Computed values

compound	symmetry	theory	cell volume V [Å³]	number of formula units Z
Cd5HgSe4Te2	No. 156	r²SCAN+rVV10	366.0	1